Simulation summary

Crystal, Space group, Functional, Remark, Result
CaLaCuSe2S, Cmcm, HSE06+SOC, -, "undoped Seebeck coefficient (a, 900 K) -688 μV/K; undoped Seebeck coefficient (b, 900 K) -221 μV/K"
ZnMgSi₂As₄, I4̄, r²SCAN+SOC, -, undoped Seebeck coefficient (900 K) -282 μV/K
SbAsTe₃, C2/m, r²SCAN+SOC, "The undoped crystal's own electrons and holes change the coefficient by 10 μV/K or more up to 10¹⁸ per cm³ at 300 K, up to 10¹⁹ at 600 K and up to 10²⁰ at 900 K, and the second set's often at heavier doping and lower temperature too. Those values, of which some even have their sign reversed, hang on the gap, and on giving electrons and holes the same relaxation time. r2SCAN usually makes a gap too narrow. HSE06 gives these bands a gap of 0.35 eV", "undoped Seebeck coefficient (third, 300 K) 167 μV/K; undoped Seebeck coefficient (third, 600 K) 152 μV/K; undoped Seebeck coefficient (third, 900 K) 87 μV/K"
Bi₃AsSe₃, P2₁/m, r²SCAN+SOC, "The undoped crystal's own electrons and holes change the coefficient by 10 μV/K or more up to 10¹⁹ per cm³ at 300 K, up to 10²⁰ at 600 K and up to 10²⁰ at 900 K, and the second set's often at heavier doping and lower temperature too. Those values, of which some even have their sign reversed, hang on the gap, and on giving electrons and holes the same relaxation time. r2SCAN usually makes a gap too narrow. HSE06 gives these bands a gap of 0.04 eV", undoped Seebeck coefficient (300 K) -10 μV/K; undoped Seebeck coefficient (600 K) -36 μV/K; undoped Seebeck coefficient (900 K) -62 μV/K
BiAsSe₃, R3m, HSE06+SOC, -, "undoped Seebeck coefficient (a, 300 K) -287 μV/K; undoped Seebeck coefficient (a, 600 K) -163 μV/K; undoped Seebeck coefficient (a, 900 K) -124 μV/K; undoped Seebeck coefficient (c, 600 K) 139 μV/K; undoped Seebeck coefficient (c, 900 K) 170 μV/K"
CuSrSbTe₃, P2₁/m, HSE06+SOC, -, "undoped Seebeck coefficient (best conducting, 600 K) -298 μV/K; undoped Seebeck coefficient (best conducting, 900 K) -177 μV/K; undoped Seebeck coefficient (second, 600 K) -794 μV/K; undoped Seebeck coefficient (second, 900 K) -553 μV/K; undoped Seebeck coefficient (third, 600 K) -323 μV/K; undoped Seebeck coefficient (third, 900 K) -48 μV/K"
SnCa₃H₂, Cmcm, r²SCAN+SOC, "The undoped crystal's own electrons and holes change the coefficient by 10 μV/K or more up to 10¹⁹ per cm³ at 600 K and up to 10²⁰ at 900 K, and the second set's often at heavier doping and lower temperature too. Those values, of which some even have their sign reversed, hang on the gap, and on giving electrons and holes the same relaxation time. r2SCAN usually makes a gap too narrow. HSE06 gives these bands a gap of 0.51 eV", undoped Seebeck coefficient (300 K) -173 μV/K; undoped Seebeck coefficient (600 K) -167 μV/K; undoped Seebeck coefficient (900 K) -164 μV/K
Zn₃CdSe₄, Amm2, r²SCAN+SOC, -, "undoped Seebeck coefficient (a, 900 K) -514 μV/K; undoped Seebeck coefficient (b, 900 K) -632 μV/K; undoped Seebeck coefficient (c, 900 K) -586 μV/K"
InPt₂Zr₂Sb, I4̄2d, HSE06+SOC, -, undoped Seebeck coefficient (600 K) -85 μV/K; undoped Seebeck coefficient (900 K) -134 μV/K
GeS, P2₁/m, HSE06+SOC, -, undoped Seebeck coefficient (300 K) -13 μV/K; undoped Seebeck coefficient (600 K) -14 μV/K; undoped Seebeck coefficient (900 K) -17 μV/K
WRh₂O₆, P4₂/mnm, r²SCAN+SOC, "The undoped crystal's own electrons and holes change the coefficient by 10 μV/K or more up to 10²⁰ per cm³ at 300 K, up to 10²¹ at 600 K and up to 10²¹ at 900 K, and the second set's often at heavier doping and lower temperature too. Those values, of which some even have their sign reversed, hang on the gap, and on giving electrons and holes the same relaxation time. r2SCAN usually makes a gap too narrow. HSE06 gives these bands a gap of 1.21 eV", undoped Seebeck coefficient (300 K) -24 μV/K; undoped Seebeck coefficient (600 K) -39 μV/K; undoped Seebeck coefficient (900 K) -70 μV/K
MgSnAsP, I212121, r²SCAN+SOC, -, undoped Seebeck coefficient (900 K) -430 μV/K
HgCuAgGeS₄, I4̄, r²SCAN+SOC, "The undoped crystal's own electrons and holes change the coefficient by 10 μV/K or more up to 10¹⁸ per cm³ at 300 K, up to 10¹⁹ at 600 K and up to 10²⁰ at 900 K, and the second set's often at heavier doping and lower temperature too. Those values, of which some even have their sign reversed, hang on the gap, and on giving electrons and holes the same relaxation time. r2SCAN usually makes a gap too narrow. HSE06 gives these bands a gap of 1.03 eV", "undoped Seebeck coefficient (a, 300 K) -354 μV/K; undoped Seebeck coefficient (a, 600 K) -170 μV/K; undoped Seebeck coefficient (a, 900 K) -121 μV/K; undoped Seebeck coefficient (c, 300 K) -335 μV/K; undoped Seebeck coefficient (c, 600 K) -150 μV/K; undoped Seebeck coefficient (c, 900 K) -103 μV/K"
LaRhC2, P41, HSE06+SOC, -, undoped Seebeck coefficient (300 K) 68 μV/K; undoped Seebeck coefficient (600 K) 58 μV/K; undoped Seebeck coefficient (900 K) 43 μV/K
NdTe2, P4/nmm, r²SCAN+SOC, "The undoped crystal's own electrons and holes change the coefficient by 10 μV/K or more up to 10²⁰ per cm³ at 300 K, up to 10²¹ at 600 K and up to 10²¹ at 900 K, and the second set's often at heavier doping and lower temperature too. Those values, of which some even have their sign reversed, hang on the overlap, and on giving electrons and holes the same relaxation time. r2SCAN can close a real gap", undoped Seebeck coefficient (300 K) 0 μV/K; undoped Seebeck coefficient (600 K) 1 μV/K; undoped Seebeck coefficient (900 K) 1 μV/K
HgMgSe₂, Cm, HSE06+SOC, -, undoped Seebeck coefficient (900 K) -595 μV/K